Simulation summary

r2SCAN+rVV10 gives the (101̄1) BiSc₂Sb surface [P6₃/mmc] (top layer a half-occupied layer of Sb, then Bi) a surface energy of 1.1 J/m².
r2SCAN+rVV10 gives the (1̄11) Te₂Br₂Cl₂ surface [P1] a surface energy of 0.2 J/m².